{"formula": "Be4SO7", "sg": "No. 216", "xc": "LDA", "cell volume V [Å³]": 371.3, "number of atoms in the cell": 48, "volume per atom [Å³]": 7.735}
{"formula": "RbLuHfO4", "sg": "No. 11", "xc": "HSE06", "cell volume V [Å³]": 252.7, "number of atoms in the cell": 14}
{"formula": "dicalcium germanide", "sg": "No. 62", "xc": "SCAN", "cell volume V [Å³]": 330.0, "number of atoms in the cell": 12}
{"formula": "nickel beryllide", "sg": "No. 227", "xc": "r2SCAN", "cell volume V (Z = 8) [Å³]": 147.0}